monoclinic C$_{6}$H$_{4}$CsNO$_{3}$ in P2$_{1}$/c, V$_{H}$ center, Wyck. 4e, frac. coords [0.43, 0.12, 0.7] by r2SCAN+rVV10 with HSE06 band edges -> number of unpaired electrons (q = +1) 0.00, number of unpaired electrons (q = 0) 1, number of unpaired electrons (q = -1) 0.00
orthorhombic PdErP in Pnma by r²SCAN -> shear modulus G 68.2 GPa, E 174 GPa, transverse contraction ratio 0.28, ρ 9.67 g/cm^3, incompressibility K 128 GPa, A$_{U}$ 0.16
tetragonal Bi$_{2}$ZnNi$_{9}$ in P4/mmm, with the lattice vectors of Ni$_{9}$ZnSb$_{2}$ by HSE -> theoretical band gap 0.00 eV
tetragonal MgAg$_{2}$GeS$_{4}$ in I$\bar{4}$, Li$_{Mg}$ center by r2SCAN with HSE06 band edges (remark: further charges may be stable) -> transition level ε(0/−) measured from the VBM 0.51 eV, transition level ε(0/−) measured down from the CBM 1.91 eV
triclinic Fe$_{2}$SrKI$_{8}$ in P1 by r2SCAN+U+rVV10 -> EFG V$_{zz}$ (K) -0.93 ×10²¹ V/m², EFG asymmetry parameter η at the K site 0.96, magnitude of the K quadrupole coupling constant 1.36 MHz, highest nuclear quadrupole resonance frequency of potassium 0.776 MHz, EFG V$_{zz}$ (Sr) -3.01 ×10²¹ V/m², EFG asymmetry parameter η at the Sr site 0.59
TiN (100)/MgAl$_{2}$O$_{4}$ (100) interface by r2SCAN+rVV10 -> minimum interfacial distance 1.85 angstrom
rhombohedral CsClF$_{6}$ in R$\bar{3}$ by r²SCAN -> minimum optical phonon frequency ω$_{min}$ at the Γ point (imaginary modes negative) 65.94 cm⁻¹
tetragonal V$_{2}$HfScP$_{2}$ in I4mm by r²SCAN -> volume per atom 15.1 Å3/atom
KSrTaS4 in P21/m by r2SCAN+rVV10 -> mean Bader effective charge Q$_{B}$ of K 0.85 e, mean Bader effective charge Q$_{B}$ of Sr 1.56 e, mean Bader effective charge Q$_{B}$ of Ta 2.04 e, mean Bader effective charge Q$_{B}$ of S -1.11 e
rhombohedral PbCs$_{4}$Br$_{6}$ by r2SCAN+rVV10 -> effective mass of conduction electrons within the a–b plane 1.3 m_e, m$_{e}$* along c 1.3 m_e
monoclinic BiLaO$_{4}$ in P2$_{1}$/c by r²SCAN -> E_above_hull 0.0 meV per atom, cohesion energy 5.10 eV/atom, ρ 7.64 g/cm^3, heat of formation with spin-orbit effects included -2.095 eV/atom
orthorhombic RuTiK$_{2}$O$_{6}$ in Amm2 by r2SCAN+SOC -> average DOS within approximately ±0.2 eV of the Fermi level 0.237 states/eV per atom
Nb2CuZn3 in P63/mmc, (10-10) surface, 4.3 Å film by BEEF-vdW -> average DOS within approximately ±0.2 eV of the Fermi level 0.688 states/eV per atom
monoclinic GeO in P2$_{1}$/c by r2SCAN+rVV10 -> formation energy per atom -1.27 eV/atom; vs experiment: GeO (phase not stated): formation enthalpy = -62.6 kcal/mol (298.15 K, brown form)
CaRuC in P4/nmm, at 3 GPa by AM05 -> volume per atom 17.5 Å3/atom
tetragonal Al$_{2}$Ir$_{3}$Mo in P4/mmm by r²SCAN -> Mo 4d contribution to N(E$_{F}$) in states per eV per Mo atom 0.46, Ir 5d contribution to N(E$_{F}$) in states per eV per Ir atom 0.15, Al 3p contribution to N(E$_{F}$) in states per eV per Al atom 0.050